Within r²SCAN, Co2SnP (Pmmn, no. 59) is found to have a zz component of the P electric-field-gradient tensor in its principal axis system of 3.34 ×10²¹ V/m² and an asymmetry parameter η of the P EFG tensor of 0.05.
CuAu2GeTe4 (I-4, no. 82) was studied in r2SCAN+rVV10, where its zz component of the Cu electric-field-gradient tensor in its principal axis system equals -0.87 ×10²¹ V/m², its asymmetry parameter η of the Cu EFG tensor equals 0.00, its size of the Cu NMR quadrupolar coupling CQ equals 4.63 MHz, its position of the highest-frequency peak in the copper NQR spectrum equals 2.32 MHz and its zz component of the Te electric-field-gradient tensor in its principal axis system equals 36.9 ×10²¹ V/m².
CsAcZnSe3 (Cmcm, no. 63) was studied in r2SCAN+rVV10, where its zz component of the Cs electric-field-gradient tensor in its principal axis system equals -2.12 ×10²¹ V/m², its asymmetry parameter η of the Cs EFG tensor equals 0.45, its size of the Cs NMR quadrupolar coupling CQ equals 0.176 MHz, its position of the highest-frequency peak in the cesium NQR spectrum equals 0.037 MHz, its zz component of the Zn electric-field-gradient tensor in its principal axis system equals -5.47 ×10²¹ V/m² and its asymmetry parameter η of the Zn EFG tensor equals 0.13.
SrIrCuGa (R3m) was studied in r²SCAN, where its zz component of the Sr electric-field-gradient tensor in its principal axis system equals -9.42 ×10²¹ V/m², its asymmetry parameter η of the Sr EFG tensor equals 0.00, its size of the Sr NMR quadrupolar coupling CQ equals 69.5 MHz, its position of the highest-frequency peak in the strontium NQR spectrum equals 11.6 MHz, its zz component of the Cu electric-field-gradient tensor in its principal axis system equals 6.45 ×10²¹ V/m² and its asymmetry parameter η of the Cu EFG tensor equals 0.00.